formula & symmetry & case & functional & result \\
\hline
Zn3TeS2 & Cc, no. 9 & hole transport & r2SCAN with spin–orbit coupling & highest power factor over relaxation time (300 K) 7.1 ×10¹⁰ W/(m K² s); highest power factor over relaxation time (600 K) 20 ×10¹⁰ W/(m K² s); highest power factor over relaxation time (900 K) 32 ×10¹⁰ W/(m K² s) \\
V15Fe & Cmmm, no. 65 & - & PET-OMat-S (machine-learned potential) & formation energy -0.04 eV per atom \\